First-principles data

Compound, Symmetry, System, Method, Result
K2CeMnO4, P2/m, -, r2SCAN+U, electric field gradient Vzz at Mn 3.03 ×10²¹ V/m²; ηQ(Mn) 0.42; Mn NQCC (absolute value) 24.2 MHz; highest NQR transition frequency for Mn 7.02 MHz
Ga3GeLa, Cmcm, -, DFT-r2SCAN, CIELAB lightness L* 84; redness (a*) 1; colour coordinate b* 3; C* (CIELAB color) 4
HfRhTi, P4/mmm, -, DFT-r2SCAN, formation energy from the elements -0.62 eV per atom
B2Eu3Pt7, R-3m, -, DFT-r2SCAN, real part ε1 of the complex permittivity for 633 nm light -7.5; imaginary part of the relative permittivity at 633 nm 19
Zr3Pd4, R-3, -, DFT-r2SCAN, bulk modulus B0 156 GPa
(100) F6Mn4O surface, P42/nmc, "Mn2OF2 termination above 2 F, from the bulk band edges", r2SCAN+U, surface ionisation energy 5.28 eV
O4ReSr, Cmcm, -, DFT-r2SCAN, calculated density 6.83 g cm⁻³; formation energy with respect to competing phases 30 meV atom⁻¹; cohesive energy per atom 5.79 eV per atom; D(EF) 0.25 per eV per atom
Ca4Cu, C2/m, -, DFT-r2SCAN, elastic stiffness C46 0.2 GPa